First-principles data

Formula	Symmetry	System	Functional	Energy gap from paramagnetic DMFT [eV]	Mass enhancement m*/m from DFT+DMFT	Linear specific-heat coefficient γ (DMFT, per f.u.) [mJ/(mol K²)]	Maximum persistent local magnetic moment along one axis in the paramagnetic state (DMFT) [μB]	Largest unscreened (instantaneous) local moment along one axis within DMFT [μB]
Co2VO6	#136	double counting: following, kelvin: 600	PBEsol+DMFT at 600 K, paramagnetic	0.0	1.6	24.4	0.4	1.41
ZnRu2O4	#227	u: 5.0, double counting: following, kelvin: 600	PBEsol+DMFT at 600 K with U = 5 eV, paramagnetic	0.0	2.3	88.0	0.7	1.39